Task: estimate the r²SCAN result for Gd2Hf2O5S2 (space group I4/mmm) (at 300 K).
Answer: phonon thermal conductivity 6.9 W/(m K), κ_L (isotopically pure) 7.0 W/(m K), polycrystalline lattice thermal conductivity (100 nm grain size) 4.3 W/(m K), lattice thermal diffusivity 3.4 mm²/s, C_V/V 2.06 MJ/(m³ K) and heat-capacity-weighted anharmonic linewidth-to-frequency ratio in percent 2.5

Task: estimate the r²SCAN result for BeZn2MgO4 (space group I-42m) (300 K).
Answer: lattice thermal conductivity κ_L in the a direction 30 W/(m K), LTC along the b-axis 30 W/(m K) and c-axis lattice thermal conductivity 26 W/(m K)

Task: estimate the r²SCAN result for Ga3Sr3Ge2SbO14 (space group P321) (300 K).
Answer: lattice thermal conductivity κ_L in the a direction 1.6 W/(m K), LTC along the b-axis 1.6 W/(m K) and c-axis lattice thermal conductivity 2.4 W/(m K)

Q: What does r2SCAN+rVV10 give for PaOI2 (space group R3m) (at 600 K)?
A: The lattice thermal conductivity κ_L in the a direction is 4.2 W/(m K), the LTC along the b-axis is 4.2 W/(m K) and the c-axis lattice thermal conductivity is 0.52 W/(m K).

Q: What does r²SCAN give for Ba7GeB6O18 (space group R-3) (600 K)?
A: The lattice thermal conductivity κ_L in the a direction is 0.83 W/(m K), the LTC along the b-axis is 0.83 W/(m K) and the c-axis lattice thermal conductivity is 0.90 W/(m K).

Task: estimate the r²SCAN result for Sn2PdSr2O8 (space group C2/m) (300 K).
Answer: lattice thermal conductivity κ_L in the a direction 8.0 W/(m K), LTC along the b-axis 12 W/(m K) and c-axis lattice thermal conductivity 12 W/(m K)

Task: estimate the r²SCAN result for ordered In0.5Al0.5N (space group Pna21) (300 K).
Answer: phonon thermal conductivity 52 W/(m K), κ_L (isotopically pure) 52 W/(m K), polycrystalline lattice thermal conductivity (100 nm grain size) 12 W/(m K), lattice thermal diffusivity 23 mm²/s, C_V/V 2.25 MJ/(m³ K) and heat-capacity-weighted anharmonic linewidth-to-frequency ratio in percent 0.41

Task: estimate the r2SCAN+U result for MnMgAg2O4 (space group P2/m) (600 K).
Answer: lattice thermal conductivity κ_L in the a direction 7.1 W/(m K), LTC along the b-axis 13 W/(m K) and c-axis lattice thermal conductivity 13 W/(m K)

Q: What does r²SCAN give for BaTaSbO6 (space group P-31c) (at 600 K)?
A: The lattice thermal conductivity κ_L in the a direction is 2.7 W/(m K), the LTC along the b-axis is 2.7 W/(m K) and the c-axis lattice thermal conductivity is 1.3 W/(m K).

Task: estimate the r2SCAN+U result for NiMgSi2O6 (space group C2/c) (300 K).
Answer: phonon thermal conductivity 13 W/(m K), κ_L (isotopically pure) 13 W/(m K), polycrystalline lattice thermal conductivity (100 nm grain size) 7.8 W/(m K), lattice thermal diffusivity 4.7 mm²/s, C_V/V 2.70 MJ/(m³ K) and heat-capacity-weighted anharmonic linewidth-to-frequency ratio in percent 0.98

Task: estimate the r2SCAN+rVV10 result for W2Se3S (space group P-6m2) (at 600 K).
Answer: phonon thermal conductivity 25 W/(m K), κ_L (isotopically pure) 27 W/(m K), polycrystalline lattice thermal conductivity (100 nm grain size) 13 W/(m K), lattice thermal diffusivity 13 mm²/s, C_V/V 2.02 MJ/(m³ K) and heat-capacity-weighted anharmonic linewidth-to-frequency ratio in percent 0.45

Task: estimate the r²SCAN result for Tm(SO4)(OH) (space group P21/c) (at 600 K).
Answer: phonon thermal conductivity 1.2 W/(m K), κ_L (isotopically pure) 1.2 W/(m K), polycrystalline lattice thermal conductivity (100 nm grain size) 1.1 W/(m K), lattice thermal diffusivity 0.38 mm²/s and C_V/V 3.20 MJ/(m³ K)

Q: What does r²SCAN give for strontium mononitride (SrN) (space group C2/m) (300 K)?
A: The phonon thermal conductivity is 4.6 W/(m K), the κ_L (isotopically pure) is 4.6 W/(m K), the polycrystalline lattice thermal conductivity (100 nm grain size) is 3.2 W/(m K), the lattice thermal diffusivity is 2.7 mm²/s and the C_V/V is 1.69 MJ/(m³ K).

Task: estimate the r2SCAN+U result for Ni2MnSnO6 (space group R3) (at 600 K).
Answer: lattice thermal conductivity κ_L in the a direction 7.0 W/(m K), LTC along the b-axis 7.0 W/(m K) and c-axis lattice thermal conductivity 8.0 W/(m K)

Q: What does r²SCAN give for sinhalite (AlMgBO4) (300 K)?
A: The lattice thermal conductivity κ_L in the a direction is 12 W/(m K), the LTC along the b-axis is 22 W/(m K) and the c-axis lattice thermal conductivity is 23 W/(m K).

Q: What does r²SCAN give for scandium aluminate perovskite (space group Pnma) (300 K)?
A: The lattice thermal conductivity κ_L in the a direction is 12 W/(m K), the LTC along the b-axis is 11 W/(m K) and the c-axis lattice thermal conductivity is 13 W/(m K).

Task: estimate the r²SCAN result for Cr3AlZn2S8 (space group R-3m) (300 K).
Answer: phonon thermal conductivity 19 W/(m K), κ_L (isotopically pure) 19 W/(m K), polycrystalline lattice thermal conductivity (100 nm grain size) 7.4 W/(m K), lattice thermal diffusivity 9.1 mm²/s, C_V/V 2.03 MJ/(m³ K) and heat-capacity-weighted anharmonic linewidth-to-frequency ratio in percent 0.72

Q: What does r2SCAN+U give for Ba3Fe2PdO9 (space group P-3m1) (at 300 K) (remark: metallic, and in good metals electrons carry most of the heat; the lattice part leaves out scattering by electrons, so may be too high)?
A: The phonon thermal conductivity is 2.7 W/(m K), the κ_L (isotopically pure) is 2.7 W/(m K), the polycrystalline lattice thermal conductivity (100 nm grain size) is 2.3 W/(m K), the lattice thermal diffusivity is 0.96 mm²/s, the C_V/V is 2.82 MJ/(m³ K) and the heat-capacity-weighted anharmonic linewidth-to-frequency ratio in percent is 6.3.

Task: estimate the r²SCAN result for Li2O (space group Fm-3m) (at 600 K).
Answer: phonon thermal conductivity 10 W/(m K), κ_L (isotopically pure) 10 W/(m K), polycrystalline lattice thermal conductivity (100 nm grain size) 9.1 W/(m K), lattice thermal diffusivity 2.1 mm²/s, C_V/V 4.70 MJ/(m³ K) and heat-capacity-weighted anharmonic linewidth-to-frequency ratio in percent 5.3

Task: estimate the r²SCAN result for HfCs2Ge3O9 (space group P63/m) (300 K).
Answer: lattice thermal conductivity κ_L in the a direction 1.2 W/(m K), LTC along the b-axis 1.2 W/(m K) and c-axis lattice thermal conductivity 1.5 W/(m K)

Q: What does r²SCAN give for SnTb2S5 (space group Pbam) (300 K)?
A: The lattice thermal conductivity κ_L in the a direction is 2.6 W/(m K), the LTC along the b-axis is 3.6 W/(m K) and the c-axis lattice thermal conductivity is 4.8 W/(m K).

Q: What does r2SCAN+U give for VMg3O4 (space group Cmmm) (600 K)?
A: The phonon thermal conductivity is 14 W/(m K), the κ_L (isotopically pure) is 14 W/(m K), the polycrystalline lattice thermal conductivity (100 nm grain size) is 9.7 W/(m K), the lattice thermal diffusivity is 3.4 mm²/s, the C_V/V is 4.04 MJ/(m³ K) and the heat-capacity-weighted anharmonic linewidth-to-frequency ratio in percent is 1.9.

Task: estimate the r²SCAN result for SnPtS (space group Pca21) (600 K).
Answer: phonon thermal conductivity 6.1 W/(m K), κ_L (isotopically pure) 6.2 W/(m K), polycrystalline lattice thermal conductivity (100 nm grain size) 3.9 W/(m K), lattice thermal diffusivity 2.9 mm²/s, C_V/V 2.08 MJ/(m³ K) and heat-capacity-weighted anharmonic linewidth-to-frequency ratio in percent 0.83

Q: What does r²SCAN give for InMg2PN4 (space group Pmn21) (300 K)?
A: The phonon thermal conductivity is 31 W/(m K), the κ_L (isotopically pure) is 31 W/(m K), the polycrystalline lattice thermal conductivity (100 nm grain size) is 9.7 W/(m K), the lattice thermal diffusivity is 13 mm²/s, the C_V/V is 2.31 MJ/(m³ K) and the heat-capacity-weighted anharmonic linewidth-to-frequency ratio in percent is 0.58.

Q: What does r²SCAN give for MgZn3O4 (space group Cm) (at 300 K)?
A: The phonon thermal conductivity is 28 W/(m K), the κ_L (isotopically pure) is 31 W/(m K), the polycrystalline lattice thermal conductivity (100 nm grain size) is 14 W/(m K), the lattice thermal diffusivity is 10 mm²/s, the C_V/V is 2.74 MJ/(m³ K) and the heat-capacity-weighted anharmonic linewidth-to-frequency ratio in percent is 0.92.

Task: estimate the r²SCAN result for danburite (CaSi2B2O8) (600 K).
Answer: phonon thermal conductivity 3.9 W/(m K), κ_L (isotopically pure) 4.0 W/(m K), polycrystalline lattice thermal conductivity (100 nm grain size) 3.3 W/(m K), lattice thermal diffusivity 1.2 mm²/s, C_V/V 3.26 MJ/(m³ K) and heat-capacity-weighted anharmonic linewidth-to-frequency ratio in percent 2.4

Q: What does r²SCAN give for double perovskite RuHoBa2O6 (300 K)?
A: The phonon thermal conductivity is 6.9 W/(m K), the κ_L (isotopically pure) is 6.9 W/(m K), the polycrystalline lattice thermal conductivity (100 nm grain size) is 5.0 W/(m K), the lattice thermal diffusivity is 2.9 mm²/s, the C_V/V is 2.37 MJ/(m³ K) and the heat-capacity-weighted anharmonic linewidth-to-frequency ratio in percent is 1.7.

Task: estimate the r²SCAN result for ordered CuIn0.5Ga0.5Se2 (space group I-4) (300 K).
Answer: phonon thermal conductivity 6.4 W/(m K), κ_L (isotopically pure) 6.4 W/(m K), polycrystalline lattice thermal conductivity (100 nm grain size) 2.5 W/(m K), lattice thermal diffusivity 3.8 mm²/s, C_V/V 1.70 MJ/(m³ K) and heat-capacity-weighted anharmonic linewidth-to-frequency ratio in percent 2.4

Task: estimate the r2SCAN+rVV10 result for SnO (space group Pmn21) (at 300 K).
Answer: lattice thermal conductivity κ_L in the a direction 29 W/(m K), LTC along the b-axis 3.7 W/(m K) and c-axis lattice thermal conductivity 7.4 W/(m K)

Task: estimate the r2SCAN+U result for double perovskite RuNiY2O6 (600 K).
Answer: phonon thermal conductivity 3.4 W/(m K), κ_L (isotopically pure) 3.4 W/(m K), polycrystalline lattice thermal conductivity (100 nm grain size) 2.8 W/(m K), lattice thermal diffusivity 0.99 mm²/s, C_V/V 3.44 MJ/(m³ K) and heat-capacity-weighted anharmonic linewidth-to-frequency ratio in percent 4.2

Q: What does r²SCAN give for Mg2AlTaN4 (space group Pmn21) (at 600 K)?
A: The phonon thermal conductivity is 20 W/(m K), the κ_L (isotopically pure) is 21 W/(m K), the polycrystalline lattice thermal conductivity (100 nm grain size) is 9.5 W/(m K), the lattice thermal diffusivity is 6.8 mm²/s, the C_V/V is 3.01 MJ/(m³ K) and the heat-capacity-weighted anharmonic linewidth-to-frequency ratio in percent is 1.1.

Task: estimate the r²SCAN result for SrLiAs (space group Pnma) (300 K).
Answer: phonon thermal conductivity 2.5 W/(m K), κ_L (isotopically pure) 2.5 W/(m K), polycrystalline lattice thermal conductivity (100 nm grain size) 2.0 W/(m K), lattice thermal diffusivity 1.5 mm²/s, C_V/V 1.65 MJ/(m³ K) and heat-capacity-weighted anharmonic linewidth-to-frequency ratio in percent 2.2